Simulation summary

With DFT-r2SCAN, we obtain for the ScGaO3 (11-20) surface (space group P63cm, #185) an E_ads(NH3) on a metal or metalloid ion of -1.01 eV.